First-principles data

1. C14H11BrO2S (space group P2_1): r2SCAN+rVV10 ΔEf -0.08 eV/atom
2. Mg3Zn5S5Se3 (space group P3m1): PET-OMat-S+D3(BJ) (machine-learned potential) Voigt–Reuss–Hill shear modulus 24.47 GPa, isotropic Young's modulus in the Voigt–Reuss–Hill (VRH) scheme 65.08 GPa, C11 99.66 GPa, C12 51.32 GPa, C13 40.33 GPa, C33 111.0 GPa
3. Sr2Ir4GaGe3 (space group P-4m2): r2SCAN magnitude of CQ(Ga) 7.93 MHz, Ga NQR frequency ν_NQR (highest line) 3.97 MHz
4. C14H14S2 (space group P2_1/c): r2SCAN+rVV10 electron mass 11° off the a-axis 2.6 m_e, electron mass parallel to the b-axis 3.9 m_e, me* at 11° from the ab-plane normal 4.5 m_e
5. Y6Cu6Te2Se (space group P-62m): r2SCAN average DOS within approximately ±0.4 eV of the Fermi level 0.604 states/eV per atom, energy of mixing ΔE_mix (reference states: Y2Cu2Te and Y2Cu2Se, both in space group P-6m2) 6.147 meV per atom
6. TaNbCSe2 (space group P3m1), sheet, 3 layers: rev-vdW-DF2 (remark: doubtful) cleavage energy Ecl 0.48 J/m2
7. W2Se3Te (space group P-6m2): PBEsol (remark: doubtful) harmonic average of the effective mass of holes over crystal directions 0.694 m_e
8. Hg3VS2F6 (space group C2/m): r2SCAN+U+rVV10 Vzz(V) 7.44 ×10²¹ V/m², asymmetry parameter of the electric field gradient at V 0.04, magnitude of CQ(V) 9.36 MHz, V NQR frequency ν_NQR (highest line) 2.01 MHz, Vzz(S) -7.36 ×10²¹ V/m², asymmetry parameter of the electric field gradient at S 0.13
9. sodium trifluoromanganate (NaMnF3) (space group Pnma): r2SCAN+U total magnetic moment per atom 0.00 μB/atom
10. Ti0.6Sr0.4O1.6/GaN: r2SCAN with hybrid band edges (remark: a learned potential made the glass) ΔEv (hole barrier) 1.028 eV
11. manganese(II) metasilicate (MnSiO3) (space group P2_1/c), O 1s level: HSE06 binding energy relative to the valence band maximum 529.12 eV
12. yttrium oxide carbodiimide (Y2O2(CN2)) (space group P6_3/mmc), (10-11) facet, top layer O, then N, from the bulk band edges: HSE06 E_vac − E_VBM 7.19 eV